First-principles data

MgAg2Zn10 (space group Fmmm)
functional: r²SCAN
small-sphere absorption in water over the 400–700 nm range: 7.9 μm²/μm³
small-sphere absorption in water over the 700–1350 nm range: 1.9 μm²/μm³

MoCr2PtN (space group P4/mmm)
functional: r²SCAN
small-sphere absorption in water over the 400–700 nm range: 13 μm²/μm³
small-sphere absorption in water over the 700–1350 nm range: 4.3 μm²/μm³

Sc2Hf2N3 (space group C2/m)
functional: r²SCAN
small-sphere absorption in water over the 400–700 nm range: 21 μm²/μm³
small-sphere absorption in water over the 700–1350 nm range: 7.3 μm²/μm³

SmAgSi (space group P-62m)
functional: r²SCAN
small-sphere absorption in water over the 400–700 nm range: 11 μm²/μm³
small-sphere absorption in water over the 700–1350 nm range: 4.1 μm²/μm³

Nb5Ir4Ga (space group P4/mmm)
functional: r²SCAN
small-sphere absorption in water over the 400–700 nm range: 8.7 μm²/μm³
small-sphere absorption in water over the 700–1350 nm range: 5.7 μm²/μm³

Rh4Zn3As (space group P4/mmm)
functional: r²SCAN
small-sphere absorption in water over the 400–700 nm range: 14 μm²/μm³
small-sphere absorption in water over the 700–1350 nm range: 5.2 μm²/μm³

ordered Ag3In0.5Al0.5 (space group P4/mmm)
functional: r²SCAN
small-sphere absorption in water over the 400–700 nm range: 22 μm²/μm³
small-sphere absorption in water over the 700–1350 nm range: 2.2 μm²/μm³

Ba4YCu3O9 (space group Pm-3n)
functional: r²SCAN
small-sphere absorption in water over the 400–700 nm range: 4.8 μm²/μm³
small-sphere absorption in water over the 700–1350 nm range: 21 μm²/μm³

TmMnGe (space group P-62m)
functional: r²SCAN
small-sphere absorption in water over the 400–700 nm range: 14 μm²/μm³
small-sphere absorption in water over the 700–1350 nm range: 5.3 μm²/μm³

Y8CN3S4 (space group R-3m)
functional: r²SCAN
small-sphere absorption in water over the 400–700 nm range: 13 μm²/μm³
small-sphere absorption in water over the 700–1350 nm range: 25 μm²/μm³

Pd4PtSn (space group Cmmm)
functional: r²SCAN
small-sphere absorption in water over the 400–700 nm range: 17 μm²/μm³
small-sphere absorption in water over the 700–1350 nm range: 4.1 μm²/μm³

Zn3Cr3O8 (space group R-3m)
functional: r²SCAN+U
small-sphere absorption in water over the 400–700 nm range: 1.4 μm²/μm³
small-sphere absorption in water over the 700–1350 nm range: 3.2 μm²/μm³

Ba2Pt6SnAs (space group C2/m)
functional: r²SCAN
small-sphere absorption in water over the 400–700 nm range: 18 μm²/μm³
small-sphere absorption in water over the 700–1350 nm range: 5.6 μm²/μm³

SmRu2 (space group Fd-3m)
functional: r²SCAN
small-sphere absorption in water over the 400–700 nm range: 11 μm²/μm³
small-sphere absorption in water over the 700–1350 nm range: 2.4 μm²/μm³

Y2NbIr4Si3 (space group P-4m2)
functional: r²SCAN
small-sphere absorption in water over the 400–700 nm range: 11 μm²/μm³
small-sphere absorption in water over the 700–1350 nm range: 5.3 μm²/μm³

Ti6FeSb2 (space group P-62m)
functional: r²SCAN
small-sphere absorption in water over the 400–700 nm range: 13 μm²/μm³
small-sphere absorption in water over the 700–1350 nm range: 4.7 μm²/μm³

Mg6Ag5Bi (space group Immm)
functional: r²SCAN
small-sphere absorption in water over the 400–700 nm range: 12 μm²/μm³
small-sphere absorption in water over the 700–1350 nm range: 2.6 μm²/μm³

BaSrGe3 (space group Cmcm)
functional: r²SCAN
small-sphere absorption in water over the 400–700 nm range: 14 μm²/μm³
small-sphere absorption in water over the 700–1350 nm range: 8.8 μm²/μm³

LaTe2 (space group Pma2)
functional: r²SCAN+rVV10
small-sphere absorption in water over the 400–700 nm range: 12 μm²/μm³
small-sphere absorption in water over the 700–1350 nm range: 5.8 μm²/μm³

FePdO4 (space group I4_1md)
functional: r²SCAN+U
small-sphere absorption in water over the 400–700 nm range: 14 μm²/μm³
small-sphere absorption in water over the 700–1350 nm range: 8.6 μm²/μm³

TiGaAl4 (space group Cmc21)
functional: r²SCAN
small-sphere absorption in water over the 400–700 nm range: 8.5 μm²/μm³
small-sphere absorption in water over the 700–1350 nm range: 3.0 μm²/μm³

SrIr4Ge6 (space group I-42m)
functional: r²SCAN
small-sphere absorption in water over the 400–700 nm range: 7.4 μm²/μm³
small-sphere absorption in water over the 700–1350 nm range: 4.5 μm²/μm³

Co2RhTe6 (space group C2/m)
functional: r²SCAN
small-sphere absorption in water over the 400–700 nm range: 11 μm²/μm³
small-sphere absorption in water over the 700–1350 nm range: 3.3 μm²/μm³

MgCo3B2 (space group P6/mmm)
functional: r²SCAN
small-sphere absorption in water over the 400–700 nm range: 20 μm²/μm³
small-sphere absorption in water over the 700–1350 nm range: 6.0 μm²/μm³